Within r²SCAN, V3Pd2 (I4/mmm) is found to have a cell volume V (10 atoms) of 139.0 Å³.

Within r²SCAN, Ga₂Ni₉W (P4/mmm) is found to have a cell volume V of 134.8 Å³, a number of atoms in the cell of 12 and a volume per atom of 11.23 Å³.

NbTa₂Si₆ (C222) was studied in TPSS, where its cell volume V equals 259.2 Å³, its number of atoms in the cell equals 18 and its volume per atom equals 14.40 Å³.

Within r²SCAN, AuCa₃N (R3̄c) is found to have a cell volume V (hexagonal axes, 30 atoms) of 665.1 Å³.

Within PBE, BiNaO₂ (R3̄m) is found to have a cell volume V (hexagonal axes) of 187.1 Å³, a number of atoms in the cell of 12 and a volume per atom of 15.59 Å³.

CdCaBr₂ (R3̄m) was studied in PET-OMAD-S (machine-learned potential), where its cell volume V (hexagonal axes) equals 450.9 Å³ and its number of formula units Z equals 3.

Within PBEsol, Pd₄Ca₃Ge₄ (Immm) is found to have a cell volume V of 407.2 Å³ and a number of formula units Z of 2.

PdGdRbO₃ (C2/m) was studied in r²SCAN, where its cell volume V equals 382.8 Å³ and its number of formula units Z equals 4.

Within LDA, WS2 (P63/mmc) is found to have a cell volume V (Z = 2) of 103.0 Å³.

Mn₄AsPo₃ (P6̄m2) was studied in r²SCAN, where its cell volume V equals 193.9 Å³ and its number of formula units Z equals 1.

Within r²SCAN, Cs4Mg2CoMn(CN)12 (P4/mmm) is found to have a cell volume V of 563.5 Å³ and a number of formula units Z of 1.

ZnIrZr (Pnma) was studied in r²SCAN, where its cell volume V equals 204.7 Å³ and its number of atoms in the cell equals 12.

Au₂La (Imma) was studied in MACE-MPA-0 (machine-learned potential), where its cell volume V (12 atoms) equals 291.6 Å³.

Within r²SCAN, Zr4AlN3 (P63/mmc) is found to have a cell volume V (Z = 2) of 227.4 Å³.

CuZnSn2O6 (R3) was studied in SevenNet-l3i5 (machine-learned potential), where its cell volume V (hexagonal axes) equals 354.5 Å³ and its number of atoms in the cell equals 30.

Within r²SCAN, Sc₃Sb₂S (P3̄m1) is found to have a cell volume V (Z = 1) of 136.1 Å³.